Simulation summary

MnIrO4 (I41md, #109) | r²SCAN+U | stiffness matrix element C11 406 GPa | stiffness matrix element C12 7.9 GPa | stiffness matrix element C13 117 GPa | stiffness matrix element C33 365 GPa | stiffness matrix element C44 116 GPa | stiffness matrix element C66 25.9 GPa
LaNiP (P63/mmc, #194) | r2SCAN | stiffness matrix element C11 192 GPa | stiffness matrix element C12 90.9 GPa | stiffness matrix element C13 78.3 GPa | stiffness matrix element C33 157 GPa | stiffness matrix element C44 53.8 GPa
platinum digermanide (P-1, #2) | r2SCAN | stiffness matrix element C45 6.1 GPa | stiffness matrix element C46 13.0 GPa | stiffness matrix element C56 -8.4 GPa
LaMoO4 (I41/a, #88) | r²SCAN+U (remark: elastically unstable) | stiffness matrix element C16 39.7 GPa
Mg3Ag3Zn2Ga (P-62m, #189) | r2SCAN | stiffness matrix element C11 127 GPa | stiffness matrix element C12 55.5 GPa | stiffness matrix element C13 42.6 GPa | stiffness matrix element C33 124 GPa | stiffness matrix element C44 24.2 GPa
AuF3 (P6122) | r²SCAN+rVV10 | stiffness matrix element C11 36.4 GPa | stiffness matrix element C12 20.7 GPa | stiffness matrix element C13 29.6 GPa | stiffness matrix element C33 78.7 GPa | stiffness matrix element C44 16.8 GPa
cupric selenate (P-1, #2) | r2SCAN | stiffness matrix element C44 33.6 GPa | stiffness matrix element C55 19.8 GPa | stiffness matrix element C66 19.9 GPa | stiffness matrix element C14 -15.5 GPa | stiffness matrix element C15 -4.2 GPa | stiffness matrix element C16 6.2 GPa
Ca2RuSi2 (C2/m, #12) | r2SCAN | stiffness matrix element C44 54.0 GPa | stiffness matrix element C55 40.9 GPa | stiffness matrix element C66 54.8 GPa | stiffness matrix element C15 -14.4 GPa | stiffness matrix element C25 4.5 GPa | stiffness matrix element C35 -5.1 GPa